* Ba3Y4O9 (R32, No. 155): r²SCAN spontaneous polarisation 0.0 μC/cm²